Computed values

HSEsol gives InAsS3 in Cmc2_1 a unit cell volume (20 atoms) of 437.0 Å³. DFT (r2SCAN) predicts that BaSrPt10 in Pmmm has a unit cell volume of 228.4 Å³, a number of formula units Z of 1 and a volume per atom of 19.03 Å³. DFT (r2SCAN) gives In2GaAlSb4 in Pmm2 a unit cell volume (8 atoms) of 256.6 Å³. CHGNet 0.3.0+D3(BJ) (machine-learned potential) predicts that cubic perovskite CsCdF3 in Pm-3m has a unit cell volume of 92.70 Å³ and a number of formula units Z of 1. hybrid DFT (HSE06) gives chalcopyrite silver aluminum selenide a unit cell volume (16 atoms) of 396.8 Å³ and a volume per atom of 24.80 Å³. DFT-PBE gives VTaO4 in Cmc2_1 (remark: not the ground state) a unit cell volume (Z = 4) of 291.7 Å³. PET-OMat-S (machine-learned potential) gives MgPdAg4Au2 in Fmmm a unit cell volume (32 atoms) of 557.9 Å³ and a volume per atom of 17.44 Å³. PBE+D4 gives CdZnSe2 in R3m a unit cell volume (hexagonal axes) of 309.2 Å³, a number of formula units Z of 3 and a volume per atom of 25.77 Å³. DFT-PBEsol predicts that Ge3C2 in Imm2 has a unit cell volume of 271.0 Å³ and a number of atoms in the cell of 20. PET-OMat-S (machine-learned potential) predicts that cubic barium ruthenate has a unit cell volume (5 atoms) of 66.43 Å³ and a volume per atom of 13.29 Å³. DFT (r2SCAN) predicts that MgSi4C4 in R-3m has a unit cell volume (hexagonal axes, Z = 3) of 292.9 Å³. GAM predicts that Pt10InGa5 in P2/m has a unit cell volume of 251.0 Å³ and a number of atoms in the cell of 16. DFT (LDA) predicts that CdAt2 in R-3m has a unit cell volume (hexagonal axes, 18 atoms) of 666.1 Å³ and a volume per atom of 37.01 Å³. SevenNet-0 (machine-learned potential) predicts that ScRhCoSi2 in F222 has a unit cell volume of 884.6 Å³ and a number of formula units Z of 12. DFT (r2SCAN) predicts that wolframite-type scandium niobate has a unit cell volume (Z = 2) of 139.7 Å³. r²SCAN+rVV10 predicts that Sc4IrTe in Pnma has a unit cell volume (24 atoms) of 515.5 Å³. DFT (r2SCAN) gives Hf2In2C in R-3m a unit cell volume (hexagonal axes, 15 atoms) of 291.6 Å³. DFT (r2SCAN) gives Cs2SiB4O9 in C2 a unit cell volume (Z = 2) of 455.0 Å³. MACE-MPA-0 (machine-learned potential) predicts that FeSi-type ruthenium monosilicide in P2_13 has a unit cell volume of 105.3 Å³ and a number of formula units Z of 4. DFT (r2SCAN) gives Ta4VSi in Amm2 a unit cell volume (12 atoms) of 197.5 Å³. DFT (r2SCAN) gives Al4SiC4 in Pnma a unit cell volume of 402.1 Å³, a number of formula units Z of 4 and a volume per atom of 11.17 Å³. PET-MAD-S 1.6 (machine-learned potential) gives KRhTe2 in R-3m a unit cell volume (hexagonal axes) of 335.5 Å³ and a number of formula units Z of 3. DFT-PBEsol predicts that Na3LiSe2 in P-4m2 has a unit cell volume (6 atoms) of 144.2 Å³. DFT-PBEsol predicts that Ge3Pb5 in Fmm2 has a unit cell volume (32 atoms) of 1072 Å³.